First-principles data

Q: What does DFT (r2SCAN) give for Mg₃Ni₂₀P₆ (Fm-3m, cubic)?
A: The isochoric heat capacity (50 K) is 125 J/(mol K), the isochoric heat capacity (100 K) is 345 J/(mol K), the isochoric heat capacity (200 K) is 563 J/(mol K), the isochoric heat capacity (298 K) is 641 J/(mol K), the isochoric heat capacity (600 K) is 702 J/(mol K) and the isochoric heat capacity (1000 K) is 716 J/(mol K).

Task: estimate the DFT (r2SCAN) result for Zn₂GeSiN₄ (P2₁, monoclinic).
Answer: isochoric heat capacity (50 K) 14.4 J/(mol K), isochoric heat capacity (100 K) 48.0 J/(mol K), isochoric heat capacity (200 K) 98.4 J/(mol K), isochoric heat capacity (298 K) 133.6 J/(mol K), isochoric heat capacity (600 K) 176.8 J/(mol K) and isochoric heat capacity (1000 K) 190.4 J/(mol K)

Q: What does DFT (r2SCAN) give for ScHf₄N₅ (I4/m, tetragonal)?
A: The isochoric heat capacity (50 K) is 35 J/(mol K), the isochoric heat capacity (100 K) is 87 J/(mol K), the isochoric heat capacity (200 K) is 157 J/(mol K), the isochoric heat capacity (298 K) is 196 J/(mol K), the isochoric heat capacity (600 K) is 234 J/(mol K) and the isochoric heat capacity (1000 K) is 243 J/(mol K).

Q: What does DFT (r2SCAN) give for LaAuOTe (Cmme, orthorhombic)?
A: The isochoric heat capacity (50 K) is 42.8 J/(mol K), the isochoric heat capacity (100 K) is 67.2 J/(mol K), the isochoric heat capacity (200 K) is 86.4 J/(mol K), the isochoric heat capacity (298 K) is 92.8 J/(mol K), the isochoric heat capacity (600 K) is 98.0 J/(mol K) and the isochoric heat capacity (1000 K) is 99.2 J/(mol K).

Q: What does r2SCAN+U give for SrAgNiF₆ (P2₁/c, monoclinic)?
A: The isochoric heat capacity (50 K) is 46.8 J/(mol K), the isochoric heat capacity (100 K) is 107.1 J/(mol K), the isochoric heat capacity (200 K) is 173.7 J/(mol K), the isochoric heat capacity (298 K) is 198.0 J/(mol K), the isochoric heat capacity (600 K) is 217.8 J/(mol K) and the isochoric heat capacity (1000 K) is 222.3 J/(mol K).

Task: estimate the DFT (r2SCAN) result for PbO₂ (I4₁/amd, tetragonal).
Answer: isochoric heat capacity (50 K) 16.2 J/(mol K), isochoric heat capacity (100 K) 32.4 J/(mol K), isochoric heat capacity (200 K) 51.3 J/(mol K), isochoric heat capacity (298 K) 61.2 J/(mol K), isochoric heat capacity (600 K) 70.8 J/(mol K) and isochoric heat capacity (1000 K) 73.2 J/(mol K)
Measurements on PbO2 (P42/mnm) find a heat capacity of 64.2 J/(mol K) (291 K).

Q: What does DFT (r2SCAN) give for NaYRuH6 (F-43m)?
A: The isochoric heat capacity (50 K) is 18.0 J/(mol K), the isochoric heat capacity (100 K) is 47.7 J/(mol K), the isochoric heat capacity (200 K) is 81.0 J/(mol K), the isochoric heat capacity (298 K) is 108.0 J/(mol K), the isochoric heat capacity (600 K) is 162.9 J/(mol K) and the isochoric heat capacity (1000 K) is 194.4 J/(mol K).

Q: What does DFT (r2SCAN) give for Na₅ReO₆ (C2/m, monoclinic)?
A: The isochoric heat capacity (50 K) is 34 J/(mol K), the isochoric heat capacity (100 K) is 100 J/(mol K), the isochoric heat capacity (200 K) is 193 J/(mol K), the isochoric heat capacity (298 K) is 238 J/(mol K), the isochoric heat capacity (600 K) is 281 J/(mol K) and the isochoric heat capacity (1000 K) is 293 J/(mol K).

Task: estimate the r2SCAN+U result for FeGa₂(PO₄)₃ (C2, monoclinic).
Answer: isochoric heat capacity (50 K) 58 J/(mol K), isochoric heat capacity (100 K) 126 J/(mol K), isochoric heat capacity (200 K) 223 J/(mol K), isochoric heat capacity (298 K) 288 J/(mol K), isochoric heat capacity (600 K) 385 J/(mol K) and isochoric heat capacity (1000 K) 423 J/(mol K)

Q: What does DFT (r2SCAN) give for LaPdP (P6₃/mmc, hexagonal)?
A: The isochoric heat capacity (50 K) is 28.5 J/(mol K), the isochoric heat capacity (100 K) is 51.9 J/(mol K), the isochoric heat capacity (200 K) is 66.6 J/(mol K), the isochoric heat capacity (298 K) is 70.8 J/(mol K), the isochoric heat capacity (600 K) is 73.8 J/(mol K) and the isochoric heat capacity (1000 K) is 74.4 J/(mol K).

Q: What does r2SCAN+rVV10 give for Sr6Bi3O2 (I4/mmm)?
A: The isochoric heat capacity (50 K) is 126 J/(mol K), the isochoric heat capacity (100 K) is 202 J/(mol K), the isochoric heat capacity (200 K) is 250 J/(mol K), the isochoric heat capacity (298 K) is 262 J/(mol K), the isochoric heat capacity (600 K) is 272 J/(mol K) and the isochoric heat capacity (1000 K) is 273 J/(mol K).

Task: estimate the r2SCAN+rVV10 result for Rb₈I₄Br₃Cl (R-3m, rhombohedral).
Answer: isochoric heat capacity (50 K) 285 J/(mol K), isochoric heat capacity (100 K) 365 J/(mol K), isochoric heat capacity (200 K) 390 J/(mol K), isochoric heat capacity (298 K) 395 J/(mol K), isochoric heat capacity (600 K) 398 J/(mol K) and isochoric heat capacity (1000 K) 398 J/(mol K)